Computed values

KNa2Sc2TiSe6 in P31m was studied in PBEsol+DMFT at 600 K with a fixed double counting, where its magnetic ions' share of the states at the poorer edge of the gap by DMFT, taken as 0 if there is no gap or a wide band sets it equals 0.00 %.
tetragonal spinel CoV₂O₄ (double counting: fixed, bands: pbesol, kelvin: 600) was studied in PBEsol+DMFT at 600 K with a fixed double counting, where its magnetic ions' share of the states at the poorer edge of the gap by DMFT, taken as 0 if there is no gap or a wide band sets it equals 0.00 %.
Bi2NiMnO6 in P21/c (double counting: fixed, bands: pbesol, kelvin: 600) was studied in PBEsol+DMFT at 600 K with a fixed double counting, where its magnetic ions' share of the states at the poorer edge of the gap by DMFT, taken as 0 if there is no gap or a wide band sets it equals 22 %.
Within r2SCAN+DMFT at 600 K, niobium vanadium nitride (Nb₄VN₆) in P6̄c2 (double counting: following, bands: r2scan, kelvin: 600) is found to have a magnetic ions' share of the states at the poorer edge of the gap by DMFT, taken as 0 if there is no gap or a wide band sets it of 0.00 %.
Within PBEsol+DMFT at 600 K with a fixed double counting, CoNiPd2 in P4/mmm is found to have a magnetic ions' share of the states at the poorer edge of the gap by DMFT, taken as 0 if there is no gap or a wide band sets it of 0.00 % and a mean lasting moment of the Co atoms by DMFT of 1.81 μB.
ScZr2NbFe8 in P-4m2 (double counting: fixed, bands: pbesol, kelvin: 600) was studied in PBEsol+DMFT at 600 K with a fixed double counting, where its magnetic ions' share of the states at the poorer edge of the gap by DMFT, taken as 0 if there is no gap or a wide band sets it equals 0.00 %.
Ni2FeSn in Fm-3m (double counting: fixed, bands: r2scan, kelvin: 600) was studied in r2SCAN+DMFT at 600 K with a fixed double counting, where its magnetic ions' share of the states at the poorer edge of the gap by DMFT, taken as 0 if there is no gap or a wide band sets it equals 0.00 % and its mean lasting moment of the Fe atoms by DMFT equals 2.52 μB.
nickel titanium nitride (NiTi₂N₃) in C2/m (double counting: fixed, bands: pbesol, kelvin: 600) was studied in PBEsol+DMFT at 600 K with a fixed double counting, where its magnetic ions' share of the states at the poorer edge of the gap by DMFT, taken as 0 if there is no gap or a wide band sets it equals 0.00 %.
Within r2SCAN+DMFT at 600 K with a fixed double counting, Mo₂FeAl₈ intermetallic in C2/m (double counting: fixed, bands: r2scan, kelvin: 600) is found to have a magnetic ions' share of the states at the poorer edge of the gap by DMFT, taken as 0 if there is no gap or a wide band sets it of 0.00 %.
Zr₆MnRu₃Ga₂O₂ in Imm2 was studied in r2SCAN+DMFT at 600 K with a fixed double counting, where its magnetic ions' share of the states at the poorer edge of the gap by DMFT, taken as 0 if there is no gap or a wide band sets it equals 0.00 %.
Within PBEsol+DMFT at 600 K with a fixed double counting, V₆Rh₇Bi₇ intermetallic in R3 (double counting: fixed, kelvin: 600) is found to have a magnetic ions' share of the states at the poorer edge of the gap by DMFT, taken as 0 if there is no gap or a wide band sets it of 0.00 %.
Within PBEsol+DMFT at 600 K with a fixed double counting, MnPdGa4 in I4/mmm (double counting: fixed, bands: pbesol, kelvin: 600) is found to have a magnetic ions' share of the states at the poorer edge of the gap by DMFT, taken as 0 if there is no gap or a wide band sets it of 0.00 %.